Computed values

| Compound | Space group | Functional | Result |
|---|---|---|---|
| tetragonal Ni2RuPt | No. 119 | r2SCAN meta-GGA | magnetisation 0.32 T; spin polarisation at Fermi level 9 % |
| tetragonal ordered EuCd0.5Zn0.5 | No. 123 | r2SCAN meta-GGA | states at the Fermi level 0.69 per eV per atom |
| orthorhombic CeEu2B2N4 | No. 71 | r2SCAN meta-GGA | net moment 1.50 μB per atom |
| orthorhombic SrAu3In3 (0 1 2) | No. 59 | r2SCAN meta-GGA | surface energy 0.76 J/m² |